DFT results

Rh7Al [Fm-3m] | PBEsol+DMFT | electronic specific-heat coefficient γ: 23.328 mJ/(mol K²)
LaPtZnGe2 [I-4m2] | r²SCAN | E above hull: 38 meV atom⁻¹ | cohesive energy of the solid: 4.58 eV per atom | Fermi-level density of states: 0.24 per eV per atom | γ_band: 2.80 mJ/(mol K²) | density: 9.37 g cm⁻³ | formation energy E_f calculated with spin–orbit coupling (SOC): -0.798 eV per atom
Sc6Zn23Si [Fm-3m] | r²SCAN | E above hull: 0.0 meV atom⁻¹ | cohesive energy of the solid: 2.43 eV per atom | Fermi-level density of states: 0.31 per eV per atom | γ_band: 21.9 mJ/(mol K²) | density: 6.42 g cm⁻³
Y5Al3 [I4/mcm] | r²SCAN | E above hull: 7 meV atom⁻¹ | cohesive energy of the solid: 4.29 eV per atom | Fermi-level density of states: 0.69 per eV per atom | γ_band: 13.04 mJ/(mol K²) | density: 4.00 g cm⁻³
Ti4GaS8 [F-43m] | PBEsol+DMFT | electronic specific-heat coefficient γ: 39.21 mJ/(mol K²)
Cu2Au6Ge [C2/m] | r²SCAN | E above hull: 77 meV atom⁻¹ | cohesive energy of the solid: 3.53 eV per atom | Fermi-level density of states: 0.31 per eV per atom | γ_band: 6.57 mJ/(mol K²) | density: 15.67 g cm⁻³ | formation energy E_f calculated with spin–orbit coupling (SOC): 0.041 eV per atom
Zr6ZnSb2 [P-62m] | r²SCAN | E above hull: 0.0 meV atom⁻¹ | cohesive energy of the solid: 5.14 eV per atom | Fermi-level density of states: 0.45 per eV per atom | γ_band: 9.63 mJ/(mol K²) | density: 7.20 g cm⁻³ | formation energy E_f calculated with spin–orbit coupling (SOC): -0.620 eV per atom
Tl3AgMn2Se6 [C2/m] | r²SCAN | E above hull: 40 meV atom⁻¹ | cohesive energy of the solid: 3.06 eV per atom | Fermi-level density of states: 0.45 per eV per atom | γ_band: 12.6 mJ/(mol K²) | density: 7.53 g cm⁻³ | formation energy E_f calculated with spin–orbit coupling (SOC): -0.471 eV per atom
Ni5Ge [C2/m], (100) slab, 11.0 Å film | PBEsol+DMFT | electronic specific-heat coefficient γ: 39.822 mJ/(mol K²)
Ca2Au5Zn12 [R-3m] | r²SCAN | E above hull: 85 meV atom⁻¹ | cohesive energy of the solid: 2.33 eV per atom | Fermi-level density of states: 0.29 per eV per atom | γ_band: 13.1 mJ/(mol K²) | density: 9.47 g cm⁻³ | formation energy E_f calculated with spin–orbit coupling (SOC): -0.290 eV per atom
Ta2V [I4/mmm] | PET-OMAD-S (machine-learned potential) | wavenumber of the lowest-lying optical phonon at the Brillouin zone centre (negative if imaginary): 128.4 cm⁻¹ | linear CTE α_avg (300 K): 7.717 ppm/°C | average Grüneisen parameter at 300 K: 1.631 | Cp at 300 K: 72.48 J/(mol K) | entropy S at T = 298.15 K: 111.75 J/(mol K)
Hf3Zr3AlBi2 [P-62m] | r²SCAN | E above hull: 0.0 meV atom⁻¹ | cohesive energy of the solid: 5.36 eV per atom | Fermi-level density of states: 0.20 per eV per atom | γ_band: 4.23 mJ/(mol K²) | density: 10.22 g cm⁻³ | formation energy E_f calculated with spin–orbit coupling (SOC): -0.413 eV per atom
Mo3Al8 [C2/m] | r²SCAN | constant-volume heat capacity at 50 K: 21 J/(mol K) | constant-volume heat capacity at 100 K: 98 J/(mol K) | constant-volume heat capacity at 200 K: 199 J/(mol K) | constant-volume heat capacity at 298 K: 235 J/(mol K) | constant-volume heat capacity at 600 K: 264 J/(mol K) | constant-volume heat capacity at 1000 K: 271 J/(mol K)
Y6GeTe3Se2 [C2/m] | r2SCAN+rVV10 | E above hull: 3 meV atom⁻¹ | cohesive energy of the solid: 5.31 eV per atom | Fermi-level density of states: 0.38 per eV per atom | γ_band: 10.7 mJ/(mol K²) | density: 5.96 g cm⁻³ | formation energy E_f calculated with spin–orbit coupling (SOC): -1.721 eV per atom
Ti6C3S2 [C2/m], -2% biaxial strain in the (100) plane | PBEsol+DMFT | electronic specific-heat coefficient γ: 13.04 mJ/(mol K²)
cubic Na3Sb [Fm-3m] | r2SCAN+rVV10 | S_vib(50 K): 28.4 J/(mol K) | S_vib(100 K): 70.4 J/(mol K) | S_vib(200 K): 129.6 J/(mol K) | S_vib(298 K): 167.6 J/(mol K) | S_vib(600 K): 236.0 J/(mol K) | S_vib(1000 K): 286.8 J/(mol K); vs lab value: Na3Sb (P63/mmc): standard entropy 176.2 J/(mol K) (298 K)
Hf4C2SbP [P-6m2] | r²SCAN | E above hull: 62 meV atom⁻¹ | cohesive energy of the solid: 6.86 eV per atom | Fermi-level density of states: 0.48 per eV per atom | γ_band: 9.04 mJ/(mol K²) | density: 11.4 g cm⁻³ | formation energy E_f calculated with spin–orbit coupling (SOC): -1.032 eV per atom
TiFe2Pt [P4/mmm] | r²SCAN | E above hull: 80 meV atom⁻¹ | cohesive energy of the solid: 5.35 eV per atom | Fermi-level density of states: 0.66 per eV per atom | γ_band: 6.28 mJ/(mol K²) | density: 10.86 g cm⁻³ | formation energy E_f calculated with spin–orbit coupling (SOC): -0.421 eV per atom
MgV2O2F6 [P1] | r2SCAN+U | constant-volume heat capacity at 50 K: 34 J/(mol K) | constant-volume heat capacity at 100 K: 91 J/(mol K) | constant-volume heat capacity at 200 K: 173 J/(mol K) | constant-volume heat capacity at 298 K: 214 J/(mol K) | constant-volume heat capacity at 600 K: 255 J/(mol K) | constant-volume heat capacity at 1000 K: 267 J/(mol K)
Sr2MgNi4Ge3 [P-4m2] | r²SCAN | E above hull: 86 meV atom⁻¹ | cohesive energy of the solid: 3.96 eV per atom | Fermi-level density of states: 0.65 per eV per atom | γ_band: 15.3 mJ/(mol K²) | density: 6.12 g cm⁻³
Ba2FeRuO6 [Fm-3m] | r2SCAN+U | constant-volume heat capacity at 50 K: 34 J/(mol K) | constant-volume heat capacity at 100 K: 94 J/(mol K) | constant-volume heat capacity at 200 K: 172 J/(mol K) | constant-volume heat capacity at 298 K: 206 J/(mol K) | constant-volume heat capacity at 600 K: 237 J/(mol K) | constant-volume heat capacity at 1000 K: 245 J/(mol K)
Sr2Au4SnSb3 [P-4m2] | r2SCAN+rVV10 | E above hull: 58 meV atom⁻¹ | cohesive energy of the solid: 3.68 eV per atom | Fermi-level density of states: 0.34 per eV per atom | γ_band: 8.0 mJ/(mol K²) | density: 9.53 g cm⁻³ | formation energy E_f calculated with spin–orbit coupling (SOC): -0.584 eV per atom
V2Co3Ni3 [Pmmm] | r²SCAN | E above hull: 36 meV atom⁻¹ | cohesive energy of the solid: 4.80 eV per atom | Fermi-level density of states: 0.58 per eV per atom | γ_band: 10.88 mJ/(mol K²) | density: 8.65 g cm⁻³
ordered Ni3Sn0.5Si0.5 [P4/mmm] | r²SCAN | E above hull: 15 meV atom⁻¹ | cohesive energy of the solid: 4.75 eV per atom | Fermi-level density of states: 0.48 per eV per atom | γ_band: 4.52 mJ/(mol K²) | density: 9.03 g cm⁻³ | formation energy E_f calculated with spin–orbit coupling (SOC): -0.270 eV per atom